{"formula": "Tl3AsSe3", "sg": "R3m", "experiment": "heat capacity = 176 J/(mol K) (hexagonal, single crystal)", "xc": "a learned potential, harmonic, at constant volume, on a structure that the potential relaxed and DFT didn't", "harmonic phonon heat capacity at 298 K calculated with a machine-learned potential [J/(mol K)]": 170.1}